barium thorium arsenide (BaThAs$_{2}$) (space group P6$_{3}$/mmc) by r2SCAN → volume of the conventional unit cell 255.1 Å³, number of atoms in the cell 8, volume per atom 31.89 Å³
CuAu-I ordered InGaAs2 (space group P-4m2) by PET-OMat-S (machine-learned potential) → volume of the conventional unit cell 106.8 Å³, number of formula units Z 1
HgF (mercurous fluoride) (space group I4/mmm) by PBE+D3 → volume of the conventional unit cell 153.9 Å³, number of atoms in the cell 8
intermetallic Fe$_{4}$Pd$_{5}$ (space group I4/mmm) by HSE06 (remark: doubtful: it relaxed to a cell whose proportions differ from the given one's by over 8%) → volume of the conventional unit cell (Z = 2) 256.6 Å³
titanium zirconium germanide (TiZrGe) (space group Pmm2) by r2SCAN → volume of the conventional unit cell (Z = 2) 110.1 Å³
hcp magnesium by EAM (force field) → volume of the conventional unit cell 46.19 Å³, number of atoms in the cell 2
calcium iron silicide (CaFe$_{2}$Si$_{2}$) (space group Fmmm) by r2SCAN (remark: doubtful) → volume of the conventional unit cell (20 atoms) 312.3 Å³
MnO$_{2}$ (manganese dioxide) (space group P4$_{2}$nm) by CHGNet 0.3.0 (machine-learned potential) → volume of the conventional unit cell (Z = 2) 58.68 Å³
PbTe (lead telluride) (space group Fm$\bar{3}$m) by PBEsol → volume of the conventional unit cell 267.3 Å³, number of formula units Z 4
AlIn$_{2}$N$_{2}$P (space group I$\bar{4}$m2) by r2SCAN → volume of the conventional unit cell (Z = 2) 194.9 Å³, volume per atom 16.24 Å³
lanthanum zirconium tantalum oxide (LaZrTa$_{3}$O$_{11}$) (space group C2) by r2SCAN → volume of the conventional unit cell (64 atoms) 856.3 Å³
barium strontium manganese fluoride (BaSrMn$_{2}$F$_{12}$) (space group R$\bar{3}$m) by SevenNet-l3i5 (machine-learned potential) → volume of the conventional unit cell (hexagonal axes) 669.2 Å³, number of atoms in the cell 48